First-principles data

1T-SnSe2 (P-3m1) by r²SCAN+rVV10 → magnetic moment 0.00 Bohr magnetons per atom